Computed values

PET-OMat-S (machine-learned potential) run on TaZrN2 [P-3m1, No. 164] finished: conventional cell volume (4 atoms) = 47.08 Å³
MACE-MPA-0 (machine-learned potential) run on Mg10ZrHf [C2/m, No. 12] finished: unit cell volume = 535.4 Å³, number of formula units Z = 2
r2SCAN+rVV10 run on InLuBaO4 [Pnma, No. 62] finished: unit cell volume (28 atoms) = 402.6 Å³, volume per atom = 14.38 Å³
WC run on Bi3Zn4K [P4/mmm, No. 123] finished: volume of the unit cell (Z = 1) = 212.4 Å³
GGA-PBEsol run on Hf2Se [P6_3/mmc, No. 194] finished: unit-cell volume = 121.7 Å³, number of atoms in the cell = 6
r2SCAN+rVV10 run on Bi7Pt2Ba3 [P2/m, No. 10] finished: unit cell volume = 382.4 Å³, number of formula units Z = 1
r²SCAN run on Ga6MgY [P4/mmm, No. 123] finished: volume of the conventional unit cell = 147.0 Å³, number of atoms in the cell = 8, volume per atom = 18.38 Å³
r²SCAN run on AcLaN3 [I2_13, No. 199] finished: conventional cell volume (40 atoms) = 636.8 Å³
r²SCAN run on MgLiNaS2 [P3m1, No. 156] finished: cell volume V = 97.70 Å³, number of formula units Z = 1
r²SCAN run on A15 V3Pd [Pm-3n] finished: volume of the unit cell (8 atoms) = 109.3 Å³
rVV10 run on BiSbS2Te [P2/m, No. 10] finished: unit-cell volume (10 atoms) = 288.9 Å³, volume per atom = 28.89 Å³
GGA-PBEsol run on Ag3Al [Imm2] finished: unit cell volume (Z = 2) = 129.9 Å³
optB88-vdW run on Sn3SSe5 [P3m1, No. 156] finished: cell volume = 235.9 Å³, number of atoms in the cell = 9
GGA-PBEsol run on BaIrSiO6 [P312] (remark: doubtful) finished: unit cell volume = 124.2 Å³, number of atoms in the cell = 9
r²SCAN run on Sc2Sr3O5Te [P4/mmm, No. 123] finished: unit-cell volume = 190.6 Å³, number of atoms in the cell = 11, volume per atom = 17.33 Å³
GGA-PBE run on WP [P-6m2, No. 187] finished: unit cell volume = 29.34 Å³, number of atoms in the cell = 2, volume per atom = 14.67 Å³
PET-OMAD-S (machine-learned potential) run on CsYCdCl6 [P312] finished: unit-cell volume = 308.1 Å³, number of atoms in the cell = 9
MS1 run on HgAcO6I [P312, No. 149] finished: unit cell volume = 142.5 Å³, number of formula units Z = 1
r²SCAN run on ThMo2 [Fd-3m] finished: unit-cell volume (Z = 8) = 495.6 Å³
r2SCAN+rVV10 run on CdTlF3 [Pnma, No. 62] finished: volume of the conventional unit cell (Z = 4) = 320.8 Å³, volume per atom = 16.04 Å³
MACE-MPA-0 (machine-learned potential) run on Al2Ga2As3Sb [Pm, No. 6] finished: volume of the unit cell = 198.8 Å³, number of formula units Z = 1, volume per atom = 24.85 Å³
PBE+D3 run on Sn2CSi5 [Cmm2, No. 35] finished: unit cell volume (16 atoms) = 331.4 Å³, volume per atom = 20.71 Å³
MACE-MPA-0 (machine-learned potential) run on GaBa3O5 [I4/mcm, No. 140] finished: unit cell volume = 652.3 Å³, number of formula units Z = 4
r2SCAN+rVV10 run on Al3RbGe3 [Pm-3n, No. 223] finished: cell volume V (Z = 2) = 357.6 Å³, volume per atom = 25.54 Å³
r2SCAN+rVV10 run on K5CsI6 [C2/m, No. 12] finished: volume of the conventional unit cell (24 atoms) = 1086 Å³
r²SCAN run on H4MnAs3NS6 [R3] finished: cell volume (hexagonal axes) = 825.6 Å³, number of atoms in the cell = 45
MACE-MPA-0 (machine-learned potential) run on PbSnBaO3 [Cc, No. 9] finished: cell volume = 544.6 Å³, number of atoms in the cell = 24
vdW-DF-C09 run on Sn5Cd3Se8 [Fmm2, No. 42] finished: unit cell volume (Z = 4) = 1707 Å³, volume per atom = 26.68 Å³
r2SCAN+SOC run on ordered In0.5Al0.5Te [R3m, No. 160] finished: conventional cell volume (hexagonal axes) = 344.3 Å³, number of atoms in the cell = 12, volume per atom = 28.70 Å³
LDA run on RbI [R3m, No. 160] finished: unit cell volume (hexagonal axes) = 536.2 Å³, number of atoms in the cell = 12, volume per atom = 44.68 Å³
HSE run on SrPb5Te6 [C2/m] finished: cell volume V = 844.7 Å³, number of atoms in the cell = 24
GGA-PBEsol run on In5P4Sb [I-4] finished: volume of the conventional unit cell = 539.9 Å³, number of atoms in the cell = 20, volume per atom = 27.00 Å³